delta-CsPbI3 (Pnma) by hybrid DFT (HSE06) -> calculated bandgap 3.23 eV
Cr2CdK3Cl9 (P-3m1, no. 164) by hybrid DFT (HSE06) -> calculated bandgap 1.39 eV
HgTl2SiSe4 (I-42m, no. 121) by hybrid DFT (HSE06) -> calculated bandgap 1.32 eV
C6H16FeN2O6P2 (P-1, no. 2) by hybrid DFT (HSE06) -> calculated bandgap 3.39 eV
C3H9ClSn (P21/m) by DFT (LDA) -> calculated bandgap 4.93 eV
Al4GaAs3Sb2 (R3m, no. 160) by hybrid DFT (HSE06) -> calculated bandgap 1.22 eV
La3N2 (R-3m, no. 166), on the lattice of Y3N2 by DFT (LDA) -> calculated bandgap 0.00 eV
RhTa (Pm-3m, no. 221), on the lattice of ScRh by WC -> calculated bandgap 0.00 eV [measured: unstrained RhTa (phase not stated): band gap 0 eV (a metal, no gap)]
C12H10Cl2Cu2N2 (P2_1/c, no. 14) by hybrid DFT (HSE06) -> calculated bandgap 1.82 eV
Zn2Ni3Cr (P4/mmm, no. 123) by AM05 -> calculated bandgap 0.00 eV
PbS (Amm2), +1% biaxial strain in the (001) plane by sX-LDA -> calculated bandgap 0.38 eV [measured: unstrained PbS (phase not stated): band gap 0.41 eV (bulk crystal)]
TiMnF6 (P-1, no. 2) by HSEsol -> calculated bandgap 3.81 eV
Ga5PtRh4(101) slab (P4/mmm, no. 123), 8.6 Å film by HSEsol -> calculated bandgap 0.00 eV
Hf2TiZr6Ag3 (Cmmm), +1.5% biaxial strain in the (001) plane by hybrid DFT (HSE06) -> calculated bandgap 0.00 eV
RbAmO2 (R-3m) by hybrid DFT (HSE06) -> calculated bandgap 2.18 eV
Sc3Zr2TaN6 (C2/m) by hybrid DFT (HSE06) -> calculated bandgap 0.00 eV